DFT results

orthorhombic Zr3ZnN (Cmcm) by r2SCAN -> SC gap 0.23 meV, relative variation of the superconducting energy gap Δ 62 %, London penetration depth λL 74 nm, coherence length ξ 190 nm, γ (with electron-phonon mass enhancement) 12 mJ/(K² mol of formula units), electronic density of states N(EF) for both spin directions 0.69 per eV per atom
cubic MgZr3N (Pm-3m) by r2SCAN -> SC gap 0.034 meV, London penetration depth λL 62 nm, coherence length ξ 2100 nm, γ (with electron-phonon mass enhancement) 7.4 mJ/(K² mol of formula units), electronic density of states N(EF) for both spin directions 0.45 per eV per atom, ωp 3.7 eV
hP12-WB2 (P63/mmc) by PBEsol with spin–orbit coupling -> SC gap 0.034 meV, London penetration depth λL 42 nm, coherence length ξ 2900 nm, γ (with electron-phonon mass enhancement) 2.4 mJ/(K² mol of formula units), electronic density of states N(EF) for both spin directions 0.25 per eV per atom, ωp 5.5 eV
tetragonal Ti8AlC4 (I4/m) by r2SCAN -> SC gap 0.030 meV, London penetration depth λL 85 nm, coherence length ξ 1300 nm, γ (with electron-phonon mass enhancement) 24 mJ/(K² mol of formula units), electronic density of states N(EF) for both spin directions 0.59 per eV per atom, ωp 2.7 eV
CaIn (Pm-3m) by r2SCAN -> SC gap 0.11 meV, London penetration depth λL 39 nm, coherence length ξ 1200 nm, γ (with electron-phonon mass enhancement) 3.1 mJ/(K² mol of formula units), electronic density of states N(EF) for both spin directions 0.42 per eV per atom, ωp 6.4 eV
SrPd2SnSi (P4/nmm) by r2SCAN -> SC gap 0.34 meV, relative variation of the superconducting energy gap Δ 120 %, London penetration depth λL 54 nm, coherence length ξ 230 nm, γ (with electron-phonon mass enhancement) 9.0 mJ/(K² mol of formula units), electronic density of states N(EF) for both spin directions 0.45 per eV per atom
cubic BiPtSe (P213) by r2SCAN -> SC gap 0.090 meV, London penetration depth λL 70 nm, coherence length ξ 740 nm, γ (with electron-phonon mass enhancement) 5.0 mJ/(K² mol of formula units), electronic density of states N(EF) for both spin directions 0.48 per eV per atom, ωp 3.4 eV
ScTe2 (Immm) by PBEsol with spin–orbit coupling -> SC gap 0.039 meV, London penetration depth λL 64 nm, coherence length ξ 2300 nm, γ (with electron-phonon mass enhancement) 3.5 mJ/(K² mol of formula units), electronic density of states N(EF) for both spin directions 0.35 per eV per atom, ωp 3.7 eV
trigonal Zr9O2N4 (P-3c1) by r2SCAN -> SC gap 0.11 meV, London penetration depth λL 86 nm, coherence length ξ 470 nm, γ (with electron-phonon mass enhancement) 18 mJ/(K² mol of formula units), electronic density of states N(EF) for both spin directions 0.35 per eV per atom, ωp 2.7 eV
tetragonal SrAuIn3 (I4mm) by r2SCAN -> SC gap 0.044 meV, London penetration depth λL 42 nm, coherence length ξ 3100 nm, γ (with electron-phonon mass enhancement) 6.4 mJ/(K² mol of formula units), electronic density of states N(EF) for both spin directions 0.38 per eV per atom, ωp 5.7 eV